DFT results

orthorhombic ZnIn2S4 [#55] / GGA-PBE / cell volume V (Z = 2): 319.3 Å³ / volume per atom: 22.81 Å³